Computed values

According to r²SCAN, Zr₂HfSb₃ (space group Cmcm) has a shear modulus of 60.4 GPa, a Young's modulus of 150 GPa, a Poisson ratio of 0.25, a density of 8.56 g/cm³, a hydrostatic bulk modulus of 96.8 GPa and a universal anisotropy index of 0.94.